Simulation summary

| formula | space group | system | functional | remark | result |
|---|---|---|---|---|---|
| β-Mg₂V₂O₇ | - | O vacancy defect, crystallographic site 2i, (x, y, z) = (0.32, 0.26, 0.23) | DD-RSH-CAM | further charges may be stable | (+/2+) thermodynamic transition level above the valence band edge 2.77 eV; (+/2+) thermodynamic transition level below the conduction band edge 3.78 eV |
| C₁₅H₁₃MnN₂O₄ | No. 2 | - | r2SCAN+rVV10 | - | number of 2p electrons per nitrogen atom in filled states 3.4; band center ε_2p − E_VBM of occupied N states -5.14 eV; number of 1s electrons per hydrogen atom in filled states 0.7; band center ε_1s − E_VBM of occupied H states -6.09 eV; number of 3d electrons per manganese atom in filled states 5.9; band center ε_3d − E_VBM of occupied Mn states -1.36 eV |
| CuSnO(AsO₄) | No. 15 | - | r2SCAN | - | plasma frequency 0.57 eV; square root of the mean-square Fermi velocity 1.34 ×10⁵ m/s; ρλ 294 ×10⁻¹⁶ Ω m²; minimum plasma frequency 0.50 eV; max. plasma freq. 0.64 eV; ρλ product along the best axis 211 ×10⁻¹⁶ Ω m² |
| BaCo2Si2 | - | (101) film, about 11 Å thick (on the ordered crystal's own axes), with As for the outermost Si | r2SCAN | - | magnetization M 0.1 μ_B/atom |
| Li₃SmBi₂ | No. 164 | - | r2SCAN | - | bulk modulus K 41 GPa |
| Zr₂Pd₂AlSb | No. 122 | - | r2SCAN | - | mean atoms-in-molecules (AIM) basin volume for Zr 15.4 Å3; mean atoms-in-molecules (AIM) basin volume for Pd 26.5 Å3; mean atoms-in-molecules (AIM) basin volume for Al 12.8 Å3; mean atoms-in-molecules (AIM) basin volume for Sb 27.3 Å3 |
| Mg₃RhIn | No. 12 | - | r2SCAN | - | product of resistivity and electron mean free path along the least favourable axis 21.6 ×10⁻¹⁶ Ω m² |
| C₂₆H₂₂N₄O₄ | No. 2 | - | r2SCAN+rVV10 | - | effective mass of holes in a direction inclined at 21° to [11̄0] 0.35 m₀; effective mass of holes in a direction inclined at 27° to [110] 2.0 m₀ |
| Ca₂SnPbAsP | No. 99 | (001) plane strained biaxially by +3% | HISS | - | cell volume per atom 29 Å³/atom |
| Cu2ZnSnS4 | Pm | - | SCAN+rVV10 | - | calculated energy band gap 0.0 eV |
| SrLaNiO4 | I4mm | - | r2SCAN+U | - | heat of formation -2.7 eV atom⁻¹ |
| KHg₂Br₅ | No. 11 | - | r2SCAN+rVV10 | - | mean net atomic charge of K from Bader analysis 0.89 e; mean net atomic charge of Hg from Bader analysis 0.69 e; mean net atomic charge of Br from Bader analysis -0.45 e |
| Cs2AgCl3 | Pnma | - | r2SCAN + spin-orbit coupling | - | spin-orbit-induced spin splitting in the valence band 0.00 meV; coefficient α of the SOC-induced valence-band spin splitting 0.00 eV Å; conduction band spin-splitting energy 0.00 meV; conduction band spin splitting parameter α_c 0.00 eV Å |
| CsYZnSe₃ | No. 63 | - | MS2 | - | heat of formation -1.5 eV atom⁻¹ |
| Ca2AcRuO6 | Pc | - | r2SCAN | - | conduction-band effective mass along b 9.6 m₀; electron effective mass along a direction 5° from [100] 11 m₀; electron effective mass at 5° from c* 20 m₀ |
| Fe₆Co | No. 166 | - | MACE-MPA-0 (machine-learned potential) | - | C44 90.11 GPa; Voigt-Reuss-Hill Poisson ratio ν_VRH 0.292; speed of sound (longitudinal, polycrystalline) 6.659 km/s; isotropic aggregate V_S 3.608 km/s; θ_D^el 526.2 K |
| α-Tl₄CrI₆ | - | - | r2SCAN+U+rVV10 | - | width of the fully spin-polarized energy window below the VBM 0.61 eV; E_CBM(opposite spin) − E_CBM 0.95 eV |
| Ag₃Sn(100) on top of AlGaN₂(010) [wurtzite (10-10)] | - | - | r2SCAN+rVV10 | this method failed a lab check: work of separation | ideal work of separation 1.58 J m⁻² |
| SrTiV₂O₈ | No. 164 | using the SrHfV₂O₈ cell parameters | HSE06 | - | average nearest-neighbour interatomic distance 1.801 Å; average of the 6 shortest interatomic distances from the Ti site 1.960 Å |
| amorphous Zr₆₁Ta₂₅Cu₁₄ | - | - | r2SCAN | a learned potential made the glass | density 8.918 g/cm3; mean number of nearest neighbours 12.367; mean bond length 3.080 Å; formation energy 0.112 eV atom⁻¹ |
| MgAg2TeSe4 | Imma | Imma order with 46% unlike pairs | PBEsol | - | cell volume per atom 22 Å³/atom |
| Zr13Ru2 | P-1 | - | r2SCAN | - | product of resistivity and electron mean free path along the least favourable axis 32.3 ×10⁻¹⁶ Ω m² |
| Sc4Bi3Te | Cmmm | - | HSE06 | - | heat of formation -1.0 eV atom⁻¹ |
| HfV₃O₈ | No. 71 | - | r2SCAN | - | heat of formation -2.9 eV atom⁻¹ |
| Ta₂Pd | No. 129 | - | revTPSS | - | cell volume per atom 17 Å³/atom |
| Ti₃Ni₄Bi₂Sb₂ | No. 121 | at a temperature of 600 K | r2SCAN | - | phonon thermal conductivity (κ_ph) 3.9 W/(m K); κ_lat without phonon-isotope scattering 3.9 W/(m K); lattice contribution to the thermal conductivity with 100 nm grains 2.4 W/(m K); lattice thermal diffusivity 1.8 mm²/s; C_V 2.15 MJ/(m³ K); anharmonic linewidth/frequency (heat-capacity-weighted, %) 1.2 |
| FeNi₂PtN | No. 123 | - | r2SCAN | - | C_abs/V of a small sphere in water (400–700 nm) 16 μm²/μm³; C_abs/V of a small sphere in water (700–1350 nm) 4.9 μm²/μm³ |
| Sr₄MnF₁₀ | No. 87 | - | r2SCAN+U | - | mean atoms-in-molecules (AIM) basin volume for Sr 16.1 Å3; mean atoms-in-molecules (AIM) basin volume for Mn 10.8 Å3; mean atoms-in-molecules (AIM) basin volume for F 15.1 Å3 |
| NaNpI₆ | No. 148 | 237Np Mössbauer spectroscopy | r2SCAN | - | Np IS vs. NpAl₂ -5 mm/s |
| LaTaNbRu₂ | No. 119 | - | r2SCAN | - | main component V_zz of the EFG tensor at La 4.59 ×10²¹ V/m²; η_Q(La) 0.00; magnitude of the La quadrupole coupling constant 22.8 MHz; highest zero-field quadrupole resonance frequency of the La nuclei 4.90 MHz; main component V_zz of the EFG tensor at Ta 26.7 ×10²¹ V/m²; η_Q(Ta) 0.00 |
| C₃H₆Br₂Cu₂N₆ | No. 11 | - | r2SCAN+rVV10 | - | distance to the convex hull 50 meV/atom; cohesive energy E_c 4.32 eV atom⁻¹; density 3.09 g/cm3 |
| Sr₃SSe₂ | No. 164 | - | PBEsol | - | static ε_r 12 |